| compound | functional | shortest distance across [Å] |
|---|---|---|
| rhombohedral bismuth ferrite (11$\bar{2}$0)/tetragonal barium titanate (110) junction | r²SCAN+rVV10 | 1.93 |